First-principles data

crystal & symmetry & system & method & remark & result \\
\hline
rhombohedral Zn$_2$Mg$_2$S$_3$Te & R3m, rhombohedral & - & MACE-MPA-0+D3(BJ) (machine-learned potential) & without LO-TO splitting & highest-frequency Γ mode without LO–TO splitting 360 cm⁻¹ \\
monoclinic Si$_3$GeS$_4$ & Cm, monoclinic & - & rVV10 & - & formation enthalpy -0.45 eV/atom \\
orthorhombic Ag$_3$CuSr$_4$ & Pmm2, orthorhombic & - & r2SCAN meta-GGA & - & interband imaginary permittivity ε″ at 0.5 eV 24; interband imaginary permittivity ε″ at 0.75 eV 46; interband imaginary permittivity ε″ at 1 eV 24; interband imaginary permittivity ε″ at 1.25 eV 17; interband imaginary permittivity ε″ at 1.5 eV 12; interband imaginary permittivity ε″ at 2 eV 9.7 \\
3R-MoSe$_2$ & R3m, rhombohedral & p-type transport & HSE06 with spin–orbit coupling & - & (S²σ/τ)_max at T = 300 K 7.1 ×10¹⁰ W/(m K² s); (S²σ/τ)_max at T = 600 K 22 ×10¹⁰ W/(m K² s); (S²σ/τ)_max at T = 900 K 41 ×10¹⁰ W/(m K² s) \\
orthorhombic SnIn$_3$Au$_{12}$ & Pmm2, orthorhombic & - & r2SCAN meta-GGA & - & zz component of the Sn electric-field-gradient tensor in its principal axis system -5.22 ×10²¹ V/m²; asymmetry parameter of the electric field gradient at Sn 0.12 \\
monoclinic Tl$_2$Cs$_2$Se$_3$ & C2/m, monoclinic & - & r²SCAN with spin–orbit coupling & - & SOC-induced valence-band spin splitting 0.00 meV; valence-band spin-splitting coefficient α 0.00 eV Å; magnitude of the conduction-band spin splitting 0.00 meV; spin-splitting strength α in the conduction band 0.00 eV Å \\
cubic CrSi$_2$N$_4$ & Fd$\bar{3}$m, cubic & - & r2SCAN meta-GGA & - & bulk elastic modulus 288 GPa \\
Ag6SbPS6 & R3 & - & DFT (PBEsol) & - & average volume per atom 20.8 A^3/atom \\
cubic WSi & P2$_1$3, cubic & - & r2SCAN meta-GGA & - & electron-phonon interaction constant lambda 1.125; conduction-electron mean free path at 300 K 1.572 nm \\
orthorhombic Ni$_5$CeSi$_2$ & Immm, orthorhombic & - & r2SCAN meta-GGA & - & formation enthalpy -0.54 eV/atom \\
rhombohedral ZnSi$_2$Te & R3m, rhombohedral & - & r²SCAN+rVV10 & - & bulk elastic modulus 70 GPa \\
monoclinic PaTlCs$_2$Br$_8$ & P2/m, monoclinic & - & r²SCAN+rVV10 & - & energy above the convex hull 131 meV/atom; atomisation energy per atom 3.45 eV/atom; calculated density 4.28 g/cc; E$_{form}$ (SOC) -1.557 eV/atom \\
hexagonal Cs$_3$B$_6$H$_{12}$Se$_4$Br & P6$_3$mc, hexagonal & - & r2SCAN meta-GGA & signs depend on the cell's orientation & piezoelectric stress constant (e$_{15}$) 0.00 C/m²; piezoelectric stress constant (e$_{31}$) 0.00 C/m²; piezoelectric stress constant (e$_{33}$) 0.10 C/m² \\
tetragonal ZnCdHg$_2$S$_4$ & I$\bar{4}$2m, tetragonal & zinc-site chromium, under the most favorable growth conditions for the defect & r²SCAN with HSE06 band edges & further charges may be stable & formation energy E$_f$ of the defect with charge +4 for a Fermi level at the top of the valence band 0.42 eV; formation energy E$_f$ of the defect with charge +3 for a Fermi level at the top of the valence band -0.09 eV; formation energy E$_f$ of the defect with charge +2 for a Fermi level at the top of the valence band -0.37 eV; formation energy E$_f$ of the defect with charge +1 for a Fermi level at the top of the valence band 0.21 eV; formation energy E$_f$ of the defect with charge 0 for a Fermi level at the top of the valence band 1.38 eV; formation energy E$_f$ of the defect with charge -1 for a Fermi level at the top of the valence band 3.37 eV \\
cubic Cu$_3$PSe$_4$ & P$\bar{4}$3m, cubic & under biaxial strain of +1% in the (001) plane & DFT (PBEsol) & - & mean density of states in a window of roughly ±0.2 eV centred on E$_F$ 0.339 states/eV per atom; strain energy per atom 0.886 meV/atom; average of the two in-plane principal stresses (tension taken as positive) 0.681 GPa \\
orthorhombic InTi$_3$N & Cmcm, orthorhombic & - & r2SCAN meta-GGA & without LO-TO splitting & highest-frequency Γ mode without LO–TO splitting 618 cm⁻¹ \\